First-principles data

Crystal  Space group  Theory  Result
C7NBrF4  Pna21  r²SCAN+rVV10  electron mass (along b) 2.8 m_e; electron mass (along c) 4.7 m_e; electron mass (along a) 24 m_e
YNb3(PO4)6  R3  r2SCAN  electron mass (in the ab plane) 6.6 m_e; electron mass (along c) 8.1 m_e
LiTl3Mo2O8  P63mc  r2SCAN  electron mass (in the ab plane) 5.1 m_e; electron mass (along c) 4.8 m_e
CsCa2Cr2H11  I4/mmm  r2SCAN  electron mass (in the ab plane) 1.2 m_e; electron mass (along c) 4.7 m_e
RbReO2F4  P-421m  r²SCAN+rVV10  electron mass (in the ab plane) 26 m_e
Cs4AcO4  C2/m  r²SCAN+rVV10  electron mass (at 21° from the normal to the ab plane) 3.2 m_e; electron mass (along b) 20 m_e; electron mass (at 3° from [10−1]) 39 m_e
SmHIBr  R3m  r²SCAN+rVV10  electron mass (in the ab plane) 1.4 m_e; electron mass (along c) 0.72 m_e
SrMoO4 (strontium molybdate)  C2/m  r2SCAN  electron mass (along b) 2.0 m_e; electron mass (along [10−1]) 2.3 m_e; electron mass (at 21° from [101]) 2.6 m_e
C7H11Cl4N2Sb  C2/c  r²SCAN+rVV10  electron mass (along c) 2.9 m_e; electron mass (normal to the bc plane) 20 m_e; electron mass (along b) 27 m_e
Na3(H2SO4)(HSO4)3  P1  r2SCAN  electron mass (at 28° from [111]) 0.53 m_e; electron mass (at 19° from [1−1−1]) 0.56 m_e; electron mass (at 12° from [11−1]) 0.59 m_e
PtSe2O5  C2/c  r²SCAN+rVV10  electron mass (along b) 0.99 m_e; electron mass (along c) 1.2 m_e; electron mass (normal to the bc plane) 17 m_e
CsAgPdCl6  P312  r²SCAN+rVV10  electron mass (in the ab plane) 5.8 m_e; electron mass (along c) 9.1 m_e
C16H10I2O2  C2/c  r²SCAN+rVV10  electron mass (along b) 0.74 m_e; electron mass (at 3° from c) 1.5 m_e; electron mass (at 3° from the normal to the bc plane) 26 m_e
SrNpBr6  R-3  r²SCAN+rVV10  electron mass (in the ab plane) 18 m_e; electron mass (along c) 10 m_e
SrZnAsO  P-3m1  r2SCAN  electron mass (in the ab plane) 0.12 m_e; electron mass (along c) 2.2 m_e
Lu2O2(CO3)  Cmcm  r2SCAN  electron mass (along a) 1.1 m_e; electron mass (along b) 1.1 m_e; electron mass (along c) 2.0 m_e
Na2CuHgF8  P-1  r2SCAN  electron mass (at 19° from [10−1]) 2.8 m_e; electron mass (at 22° from [1−11]) 19 m_e
La4Al2O9  P21/c  r2SCAN  electron mass (at 15° from the normal to the ab plane) 0.61 m_e; electron mass (along b) 0.65 m_e; electron mass (at 15° from a) 0.66 m_e
SbO2F  Pnna  r2SCAN  electron mass (along a) 0.43 m_e; electron mass (along c) 0.46 m_e; electron mass (along b) 0.57 m_e
Ta2TeO8  C2/m  r2SCAN  electron mass (at 2° from [101]) 0.51 m_e; electron mass (along b) 0.90 m_e; electron mass (at 20° from [10−1]) 2.1 m_e
AgAuO2  Pmna  r2SCAN  electron mass (along a) 0.59 m_e; electron mass (along c) 0.62 m_e; electron mass (along b) 0.75 m_e
PrBr3 (praseodymium bromide)  P63/m  r²SCAN+rVV10  electron mass (in the ab plane) 1.4 m_e; electron mass (along c) 1.1 m_e
SrCuVO4(OH)  P212121  r2SCAN  electron mass (along b) 9.0 m_e; electron mass (along c) 9.2 m_e; electron mass (along a) 40 m_e
Er(SO4)(OH)  P21/c  r2SCAN  electron mass (at 4° from a) 1.0 m_e; electron mass (at 4° from the normal to the ab plane) 1.2 m_e; electron mass (along b) 1.7 m_e
NaScSn2F8  P-1  r²SCAN+rVV10  electron mass (at 17° from the normal to the ac plane) 0.56 m_e; electron mass (at 14° from the normal to the bc plane) 0.96 m_e; electron mass (at 8° from c) 1.5 m_e
FePdPt2O6  Cmmm  r²SCAN+U  electron mass (along c) 1.8 m_e; electron mass (along a) 2.8 m_e; electron mass (along b) 4.6 m_e
BaW2O4(PO4)2  P21/c  r2SCAN  electron mass (at 27° from [10−1]) 2.7 m_e; electron mass (along [101]) 11 m_e; electron mass (along b) 22 m_e
HgRu(SO4)2  P-1  r2SCAN  electron mass (at 14° from [111]) 4.9 m_e; electron mass (at 23° from the normal to the bc plane) 7.5 m_e; electron mass (at 20° from the normal to the ac plane) 12 m_e
C15H12BrNO2S  P-1  r²SCAN+rVV10  electron mass (at 7° from [1−10]) 3.3 m_e; electron mass (at 4° from the normal to the ab plane) 19 m_e; electron mass (at 4° from [110]) 27 m_e
NiGe(BO3)2  R-3  r²SCAN+U  electron mass (in the ab plane) 7.2 m_e; electron mass (along c) 6.0 m_e
SrCa2Sc6O12  P-3  r2SCAN  electron mass (in the ab plane) 34 m_e; electron mass (along c) 0.34 m_e
C9H20Br5N  I-4  r²SCAN+rVV10  electron mass (in the ab plane) 1.1 m_e; electron mass (along c) 0.74 m_e